Calculated properties

PdAl2 with 3 of 7 Pd atoms replaced by Fe | r2SCAN meta-GGA (remark: it fails the test of stability) | relative volume change upon formation from the pure elements: 10.3 % | formation enthalpy: -0.346 eV/atom | reaction energy for formation from competing phases: 0.13 eV/atom
AuSn2 with 2 of 16 Sn atoms replaced by Ga | r2SCAN meta-GGA | relative volume change upon formation from the pure elements: 2.13 % | formation enthalpy: -0.1606 eV/atom | reaction energy for formation from competing phases: 0.0174 eV/atom
PtGa2 with 4 of 14 Ga atoms replaced by In | r2SCAN meta-GGA | relative volume change upon formation from the pure elements: -2.85 % | formation enthalpy: -0.598 eV/atom | reaction energy for formation from competing phases: 0.026 eV/atom
Pd13Pb9 | r2SCAN meta-GGA | relative volume change upon formation from the pure elements: -10.9 % | formation enthalpy: -598 kJ/mol | reaction energy for formation from competing phases: 20.9 kJ/mol | E-modulus: 61.1 GPa | volume modulus of elasticity: 105 GPa | polycrystalline shear modulus: 22 GPa
Cu6Sn5 with 2 of 10 Sn atoms replaced by Pb | r2SCAN meta-GGA | relative volume change upon formation from the pure elements: -5.46 % | formation enthalpy: -0.000206 eV/atom | reaction energy for formation from competing phases: 0.037 eV/atom
AuSn with zinc occupying 5 out of 10 gold sites and gallium occupying 5 out of 10 tin sites | r2SCAN meta-GGA (remark: it fails the test of stability) | relative volume change upon formation from the pure elements: 2.66 % | formation enthalpy: -0.105 eV/atom | reaction energy for formation from competing phases: 0.061 eV/atom
Ni3In7 with 4 of 14 In atoms replaced by Pb | r2SCAN meta-GGA (remark: it fails the test of stability) | relative volume change upon formation from the pure elements: -9.18 % | formation enthalpy: -0.0732 eV/atom | reaction energy for formation from competing phases: 0.097 eV/atom
Cu3Al with 9 of 18 Cu atoms replaced by Ag | r2SCAN meta-GGA (remark: it fails the test of stability) | relative volume change upon formation from the pure elements: -2.32 % | formation enthalpy: -0.0681 eV/atom | reaction energy for formation from competing phases: 0.078 eV/atom
Ni3Sn4 with gold occupying 1 out of 9 nickel sites and indium occupying 1 out of 12 tin sites | r2SCAN meta-GGA | relative volume change upon formation from the pure elements: -11.0 % | formation enthalpy: -0.231 eV/atom | reaction energy for formation from competing phases: 0.019 eV/atom
Pt3In2 | r2SCAN meta-GGA | relative volume change upon formation from the pure elements: -4.19 % | formation enthalpy: -281.0 kJ/mol | reaction energy for formation from competing phases: -29.0 kJ/mol | E-modulus: 166 GPa | volume modulus of elasticity: 144 GPa | polycrystalline shear modulus: 64 GPa
Au3Zn with 5 of 24 Au atoms replaced by Ag | r2SCAN meta-GGA | relative volume change upon formation from the pure elements: -0.904 % | formation enthalpy: -0.148 eV/atom | reaction energy for formation from competing phases: -0.0103 eV/atom
crystalline PdIn | r2SCAN meta-GGA | relative volume change upon formation from the pure elements: -15.4 % | formation enthalpy: -110.6 kJ/mol | reaction energy for formation from competing phases: 0.132 kJ/mol | E-modulus: 91.4 GPa | volume modulus of elasticity: 134 GPa | polycrystalline shear modulus: 33 GPa
Cu3Sn with 9 of 30 Cu atoms replaced by Au | r2SCAN meta-GGA | relative volume change upon formation from the pure elements: -7.28 % | formation enthalpy: -0.0178 eV/atom | reaction energy for formation from competing phases: 0.073 eV/atom
crystalline AuPb3 | r2SCAN meta-GGA | relative volume change upon formation from the pure elements: -0.934 % | formation enthalpy: -24.24 kJ/mol | reaction energy for formation from competing phases: -0.60 kJ/mol | E-modulus: 31.9 GPa | volume modulus of elasticity: 53 GPa | polycrystalline shear modulus: 11 GPa
Cu2Al3 with Pt on 2 of 8 Cu sites | r2SCAN meta-GGA | relative volume change upon formation from the pure elements: 3.13 % | formation enthalpy: -0.429 eV/atom | reaction energy for formation from competing phases: 0.0074 eV/atom
Au5Sn with zinc occupying 10 out of 20 gold sites and aluminum occupying 1 out of 4 tin sites | r2SCAN meta-GGA (remark: it fails the test of stability) | relative volume change upon formation from the pure elements: 2.95 % | formation enthalpy: -0.1585 eV/atom | reaction energy for formation from competing phases: 0.0625 eV/atom